Calculated properties

r²SCAN gives epsilon-FeSi (P213) (no spin) a volume of 10.7 Å³ per atom.
HSE03+SOC predicts that PtAuAgZn (P4mm) has a volume of 15.9 Å³ per atom.